DFT results

## Ca₃Zn₃Te₂O₁₂ (Ia3̄d, no. 230), antisite Zn on the Te sublattice (ZnTe)
r²SCAN with HSE06 band edges results
(4-/3-) CTL above the VBM: 4.07 eV
(4-/3-) CTL below the CBM: 0.16 eV

## platinum iodide PtI₃ (C2/c, no. 15), substitutional Se on the I site (SeI), 8f lattice site located at 0.14, 0.1, 0.12
r²SCAN+rVV10 with HSE06 band edges results
(1-/0) CTL above the VBM: 0.72 eV
(1-/0) CTL below the CBM: 0.28 eV

## feldspar-type SrGa₂Si₂O₈, substitutional Li on the Sr site (LiSr)
DD-RSH-CAM results
remark: further charges may be stable
(1-/0) CTL above the VBM: 2.79 eV
(1-/0) CTL below the CBM: 5.71 eV

## Ba4Zr3O10 (I4/mmm), Al on Zr's site, site 4e at 0 0 0.14
r²SCAN with HSE06 band edges results
remark: further charges may be stable
(1-/0) CTL above the VBM: 1.15 eV
(1-/0) CTL below the CBM: 3.53 eV

## Cd5Se4S (P3m1), S vacancy, site 1b at 1/3 2/3 0.02
r²SCAN+rVV10 with HSE06 band edges results
remark: further charges may be stable
(0/2+) CTL above the VBM: 0.68 eV
(0/2+) CTL below the CBM: 0.89 eV

## La2GeI2 (R-3m), B on Ge's site
DD-RSH-CAM results
(1-/0) CTL above the VBM: 0.65 eV
(1-/0) CTL below the CBM: 0.02 eV

## silver copper oxide AgCu₃O₂ (R3̄m, no. 166), substitutional Sr on the Ag site (SrAg)
r²SCAN with HSE06 band edges results
remark: further charges may be stable
(0/1+) CTL above the VBM: 1.78 eV
(0/1+) CTL below the CBM: 0.17 eV

## alpha-As₂Se₃, As self-interstitial (Asᵢ)
r²SCAN+rVV10 with HSE06 band edges results
remark: further charges may be stable
(2+/3+) CTL above the VBM: 0.36 eV
(2+/3+) CTL below the CBM: 1.64 eV
(1+/2+) CTL above the VBM: 0.50 eV
(1+/2+) CTL below the CBM: 1.50 eV

## parawollastonite (CaSiO₃), substitutional N on the O site (NO), site multiplicity 4, Wyckoff letter e, coordinates 0.27 0.12 0.39
hybrid DFT (HSE06) results
(0/1+) CTL above the VBM: 1.10 eV
(0/1+) CTL below the CBM: 5.61 eV
(1-/0) CTL above the VBM: 2.80 eV
(1-/0) CTL below the CBM: 3.90 eV

## calcium zirconium oxide Ca₂Zr₃O₈ (C2/m, no. 12), vacancy on the O sublattice (VO), crystallographic site 4i, (x, y, z) = (0.4, 0, 0.57)
r²SCAN with HSE06 band edges results
remark: further charges may be stable
(1+/2+) CTL above the VBM: 3.48 eV
(1+/2+) CTL below the CBM: 1.91 eV
(0/1+) CTL above the VBM: 4.45 eV
(0/1+) CTL below the CBM: 0.95 eV

## Sr3SiO (Pnma), F on O's site
r²SCAN+rVV10 with HSE06 band edges results
(0/1+) CTL above the VBM: 0.70 eV
(0/1+) CTL below the CBM: 0.01 eV

## copper gold indium sulfide CuAuIn₂S₄ (Fmm2, no. 42), antisite Cu on the In sublattice (CuIn)
r²SCAN with HSE06 band edges results
remark: further charges may be stable
(2-/1-) CTL above the VBM: 1.26 eV
(2-/1-) CTL below the CBM: 0.49 eV

## magnesium beryllium tin arsenide MgBeSn₂As₄ (I4̄, no. 82), vacancy on the Mg sublattice (VMg)
r²SCAN+rVV10 with HSE06 band edges results
(1+/2+) CTL above the VBM: 0.07 eV
(1+/2+) CTL below the CBM: 1.20 eV
(0/1+) CTL above the VBM: 0.25 eV
(0/1+) CTL below the CBM: 1.01 eV
(2-/0) CTL above the VBM: 0.63 eV
(2-/0) CTL below the CBM: 0.64 eV

## ordered Ca₃SbAs₀.₅P₀.₅ (P2₁/c, no. 14), substitutional Fe on the Ca site (FeCa), site multiplicity 4, Wyckoff letter e, coordinates 0.37 0.05 0.25
r²SCAN+rVV10 with HSE06 band edges results
(1+/2+) CTL above the VBM: 0.06 eV
(1+/2+) CTL below the CBM: 1.63 eV
(0/1+) CTL above the VBM: 0.72 eV
(0/1+) CTL below the CBM: 0.97 eV
(1-/0) CTL above the VBM: 1.48 eV
(1-/0) CTL below the CBM: 0.21 eV

## gallium nitride GaN, Be–F defect pair (Be_Ga–Fᵢ)
DFT (r2SCAN) results
remark: Be_Ga–F_i can rearrange into a lower defect
(1-/0) CTL above the VBM: 0.91 eV
(2-/1-) CTL above the VBM: 1.69 eV

## barium tungsten oxide Ba₃W₂O₉ (R3̄c, no. 167), vacancy on the W sublattice (VW)
r²SCAN with HSE06 band edges results
(3-/2-) CTL above the VBM: 3.23 eV
(3-/2-) CTL below the CBM: 1.78 eV
(4-/3-) CTL above the VBM: 3.50 eV
(4-/3-) CTL below the CBM: 1.51 eV
(6-/4-) CTL above the VBM: 3.57 eV
(6-/4-) CTL below the CBM: 1.44 eV

## Ca₃AsN (Pnma, no. 62), substitutional Li on the Ca site (LiCa), Wyckoff position 8d at (0.22, 0.02, 0.72)
r²SCAN with HSE06 band edges results
(1-/0) CTL above the VBM: 0.01 eV
(1-/0) CTL below the CBM: 1.69 eV

## Cu₂MgSiTeSe₃ (Cm, no. 8), substitutional Al on the Mg site (AlMg)
r²SCAN with HSE06 band edges results
(0/1+) CTL above the VBM: 1.51 eV
(0/1+) CTL below the CBM: 0.27 eV

## SrCuSbOSe₂ (P2₁/m, no. 11), substitutional Te on the Sb site (TeSb)
hybrid DFT (HSE06) results
remark: further charges may be stable
(1-/1+) CTL above the VBM: 1.01 eV
(1-/1+) CTL below the CBM: 0.85 eV
(3-/1-) CTL above the VBM: 1.49 eV
(3-/1-) CTL below the CBM: 0.37 eV

## AlSnSbO6 (P-31c), Sb vacancy
hybrid DFT (HSE06) results
remark: further charges may be stable
(2+/3+) CTL above the VBM: 0.66 eV
(2+/3+) CTL below the CBM: 2.90 eV
(1+/2+) CTL below the CBM: 2.27 eV
(0/1+) CTL above the VBM: 1.83 eV
(0/1+) CTL below the CBM: 1.73 eV

## A-type La₂O₃, substitutional N on the O site (NO)
PBE0 results
(1-/0) CTL above the VBM: 2.71 eV

## Ba2GeS4 (Pnma), Fe on Ge's site
hybrid DFT (HSE06) results
remark: The perfect crystal gains by a distortion that a defect or a carrier set off in another calculation, so it is probably unstable at 0 K, and these numbers are for the undistorted form
(0/1+) CTL above the VBM: 0.29 eV
(0/1+) CTL below the CBM: 3.08 eV
(1-/0) CTL above the VBM: 0.84 eV
(1-/0) CTL below the CBM: 2.52 eV
(2-/1-) CTL above the VBM: 2.52 eV
(2-/1-) CTL below the CBM: 0.84 eV

## K₂AgSb₃O₉ (Pn3̄, no. 201), substitutional W on the Sb site (WSb)
r²SCAN with HSE06 band edges results
remark: further charges may be stable
(0/1+) CTL above the VBM: 2.28 eV
(0/1+) CTL below the CBM: 0.64 eV

## InGaZnO4 (P2/m), N on O's site next to Sn on In's site, an ordered alloy
hybrid DFT (HSE06) results
remark: N_O–Sn_In(+5) may not be converged
(1+/5+) CTL above the VBM: 0.88 eV
(1+/5+) CTL below the CBM: 2.10 eV